Q: What does r2SCAN give for BaMo₂As₂ [Cmcm]?
A: The cell volume is 429.2 Å³, the number of formula units Z is 4 and the volume per atom is 21.46 Å³.